compound & symmetry & functional & remark & total spin moment [μB per formula unit] \\
\hline
V$_{6}$InSn & #123 & r²SCAN & - & 0.00 \\
MgHf$_{2}$N$_{2}$ & #166 & r²SCAN & - & 0.00 \\
C3 Mn1 Sc2 & Pbam & r²SCAN & - & 0.00 \\
LaTeI & #59 & r²SCAN & - & 0.00 \\
RbNaSr$_{2}$Ir$_{6}$Si$_{6}$ & #99 & r2SCAN+rVV10 & - & 0.00 \\
CrCoPt$_{2}$ & #123 & PBEsol & doubtful & 1.11 \\
FeAlRh$_{2}$O$_{6}$ & #187 & PBE+U & - & 0.00 \\
MnHf3Ti7WO24 & P1 & r²SCAN & the magnetic order is undecided & 5.00 \\